Compound, Symmetry, Case, Functional, Result, measured
brownmillerite-type Ca₂MnFeO₅, -, transition: Néel, r2SCAN+U fit to orders, T_N^MF (total-energy mapping) 592 K; Weiss constant from a fit to ordered spin states -549 K; magnon band width W_mag (fit to spin configurations) 76 meV; spin-wave velocity (total-energy mapping) 24.0 km s⁻¹, -
iron tetrafluoride, P2₁/c, transition: Néel, r2SCAN+U fit to orders, T_N^MF (total-energy mapping) 72 K; Weiss constant from a fit to ordered spin states -106 K; magnon band width W_mag (fit to spin configurations) 9 meV; spin-wave velocity (total-energy mapping) 2.9 km s⁻¹, -
Rb₂NiMnCl₆, P4/mmm, -, "r2SCAN+U+rVV10 fit to orders, mean field", T_N^MF (total-energy mapping) 345 K, -
nickel oxide, P6₃/mmc, transition: Néel, "r2SCAN+U fit to orders, mean field", T_N^MF (total-energy mapping) 419 K, -
manganese(II) chloride, Pnnm, transition: Néel, r2SCAN+U+rVV10 fit to orders, T_N^MF (total-energy mapping) 137 K; Weiss constant from a fit to ordered spin states -127 K; magnon band width W_mag (fit to spin configurations) 16 meV; spin-wave velocity (total-energy mapping) 6.0 km s⁻¹, MnCl2 (phase not stated): Curie-Weiss temperature = -3.3 K (perpendicular component)
ordered W₀.₅Mo₀.₅F₃, P4/mmm, transition: Néel, "r2SCAN+U fit to orders, mean field", T_N^MF (total-energy mapping) 410 K, -
brownmillerite-type La₂Co₂O₅, -, transition: Néel, r2SCAN+U fit to orders, T_N^MF (total-energy mapping) 291 K; Weiss constant from a fit to ordered spin states -239 K; magnon band width W_mag (fit to spin configurations) 59 meV; spin-wave velocity (total-energy mapping) 10.2 km s⁻¹, -
Ba₂Mn₂CuAlP₄, Pccm, transition: Néel, "r2SCAN fit to orders, mean field", T_N^MF (total-energy mapping) 1660 K, -